Calculated properties

SnS [P63mc], at 1.5 GPa
functional: WC+SOC
remark: doubtful: it includes the strain energy of another functional's geometry
relative enthalpy (rocksalt structure taken as zero): 212.5 meV atom⁻¹